Computed values

With r2SCAN with HSE06 band edges, we obtain for a Si-on-Zn antisite defect in Zn₂SiO₄-III (in the growth environment that most promotes this defect) (remark: further charges may be stable) an E_form (E_F at midgap) of 0.33 eV.
Calculations on KAuBrCl₂ (C2/m, no. 12) with r2SCAN+rVV10 yield a zz component of the K electric-field-gradient tensor in its principal axis system of -0.58 ×10²¹ V/m², a (V_xx − V_yy)/V_zz at the K site of 0.31, a magnitude of the K quadrupole coupling constant of 0.839 MHz, a highest NQR transition frequency for K of 0.426 MHz, a zz component of the Br electric-field-gradient tensor in its principal axis system of 36.7 ×10²¹ V/m² and a (V_xx − V_yy)/V_zz at the Br site of 0.06.
With r2SCAN+SOC, we obtain for LaYZn₂As₂O₂ (P4mm, no. 99) (remark: The undoped crystal's own electrons and holes change the coefficient by 10 μV/K or more up to 10¹⁸ per cm³ at 900 K, and the second set's often at heavier doping and lower temperature too. Those values hang on the gap, and on giving electrons and holes the same relaxation time. r2SCAN usually makes a gap too narrow. HSE06 gives these bands a gap of 1.49 eV) an intrinsic a-axis thermopower at 600 K of -267 μV K⁻¹, an intrinsic a-axis thermopower at 900 K of -148 μV K⁻¹, a thermoelectric power of the undoped crystal parallel to the c axis at 600 K of -212 μV K⁻¹ and a thermoelectric power of the undoped crystal parallel to the c axis at 900 K of -233 μV K⁻¹.
With HSEsol+SOC, we obtain for La6FeRuBi2 (R3m) (remark: doubtful: the cell and its end members may not have kept one structure) an excess enthalpy over a mechanical mixture of R3m La₃FeBi and R3m La₃RuBi of -1.086 meV/atom.
With r²SCAN, we obtain for amorphous Zr₀.₆₅Cu₀.₃₅ (remark: a learned potential made the glass; this method failed its lab check) a total thermal conductivity at 600 K of 10.1 W/m·K.
With r²SCAN, we obtain for Ba₂ThIrO₆ (Fm3̄m, no. 225) a saturation magnetic polarisation J_s of 0.075 T and a spin polarization at E_F of -100 %.
Calculations on La₂NiPdZn₄ (Amm2, no. 38) with r²SCAN yield a reflectivity (450 nm) of 58 %, a reflectivity (550 nm) of 58 %, a reflectivity (633 nm) of 55 % and a reflectivity (650 nm) of 54 %.
With r2SCAN+rVV10 shifted to the HSE06 gap, we obtain for TlSrAsS₄ (P2₁/m, no. 11) a computed absorption onset relative to the band gap of 0.56 eV, a direct absorption onset at α = 10 μm⁻¹ of 3.53 eV, a 589 nm absorption coefficient due to k-conserving transitions of 0.00 per μm and a limiting efficiency of a 0.5-micrometre-thick solar cell based on the direct absorption spectrum of 3.5 %.
Calculations on Li₂ZnGeO₄ (Pc, no. 7) with r²SCAN yield a single-crystal elastic constant C44 of 46.5 GPa, a single-crystal elastic constant C55 of 46.7 GPa, a single-crystal elastic constant C66 of 39.7 GPa, a single-crystal elastic constant C15 of -0.4 GPa, a single-crystal elastic constant C25 of -0.8 GPa and a single-crystal elastic constant C35 of 0.6 GPa.
With r²SCAN, we obtain for Hf₃NiRhPdAl₃ (P6̄, no. 174) an electron occupation of the 5d subshell per hafnium atom of 3.0, a barycentre of the filled part of the Hf 5d band referenced to the Fermi energy of -2.62 eV, an electron occupation of the 3d subshell per nickel atom of 8.9, a barycentre of the filled part of the Ni 3d band referenced to the Fermi energy of -2.28 eV, an electron occupation of the 4d subshell per rhodium atom of 8.2 and a barycentre of the filled part of the Rh 4d band referenced to the Fermi energy of -3.32 eV.
With r²SCAN, we obtain for SrBe₂AsP (I4mm, no. 107) an average volume per atom of 17.6 Å³ per atom.
Calculations on the (010) Rb₂ZrCl₄Br₂ surface (C2/m, no. 12) (d_slab = 3.6 Å) with rev-vdW-DF2 yield a CBM depth below vacuum of 3.56 eV.
With r²SCAN, we obtain for Th7Rh3 (P63mc) an elastic shear modulus of 26.3 GPa, a Young's modulus of elasticity of 71.0 GPa, a Poisson's ratio (μ) of 0.35, a crystal density of 11.8 g/cm3, a bulk modulus B of 77.9 GPa and a universal anisotropy index (5G_V/G_R + K_V/K_R − 6) of 0.04. Measurements on it find a density of 11.71 g/cm³ (D10_2, X-ray diffraction).
With r²SCAN, we obtain for WCrFe (Imma, no. 74) a total magnetic moment per atom of 0.00 μB/atom.
With r2SCAN+rVV10, we obtain for R-3m SnSb2Te4(0001) on C2/m HgCdO2(010) a work of separation per unit area of 0.40 J/m^2, a shortest nearest-neighbour distance across the interface of 3.02 Å and an interface dipole (ID) of -0.16 eV.
With r2SCAN+rVV10, we obtain for Sr₄InN (Cmcm, no. 63) a zz component of the In electric-field-gradient tensor in its principal axis system of 5.46 ×10²¹ V/m², a (V_xx − V_yy)/V_zz at the In site of 0.77, a magnitude of the In quadrupole coupling constant of 102 MHz, a highest NQR transition frequency for In of 16.1 MHz, a zz component of the N electric-field-gradient tensor in its principal axis system of 0.96 ×10²¹ V/m² and a (V_xx − V_yy)/V_zz at the N site of 0.88.
With r2SCAN+rVV10, we obtain for Pna21 CdP2(110) on Pca21 ZrO2(210) a work of separation per unit area of 1.02 J/m^2, a shortest nearest-neighbour distance across the interface of 2.17 Å and an interface dipole (ID) of 0.729 eV.
Calculations on Ac₄Ti₄O₁₁ (Pm, no. 6) with r2SCAN+U yield an electron occupation of the 2p subshell per oxygen atom of 4.8 and a VBM-referenced center of mass of the occupied O 2p partial DOS of -5.70 eV.
Calculations on CsGaI₄ (I4̄, no. 82) with r2SCAN+rVV10 yield an average volume per atom of 43.2 Å³ per atom.
With r²SCAN, we obtain for Li2V2O5F2 (Cc) an E_hull of 72 meV/atom, a cohesive energy of 5.24 eV atom⁻¹ and a crystal density of 3.12 g/cm3.
Calculations on CsHgF₂ (P4/mmm, no. 123) with HSE06 yield a computed minimum direct band gap of 3.67 eV.
With r2SCAN+U, we obtain for YUSi₂O₈ (I4̄m2, no. 119) a formation enthalpy of -3.44 eV atom⁻¹.
Calculations on Ca₁₅Tc(O₂)₁₆ (I4/mmm, no. 139) with r²SCAN yield a crystal density of 3.49 g/cm3, a signed distance to the hull of all other phases (positive above) of 257 meV/atom and a cohesive energy of 4.60 eV atom⁻¹.
With PET-OMat-S (machine-learned potential), we obtain for LiSmPd₂P₂ (P3̄m1, no. 164) a Hill shear modulus of 40.50 GPa, an isotropic Young's modulus in the Voigt–Reuss–Hill (VRH) scheme of 108.2 GPa, a C11 of 190.1 GPa, a C12 of 90.48 GPa, a C13 of 71.59 GPa and a C33 of 150.9 GPa.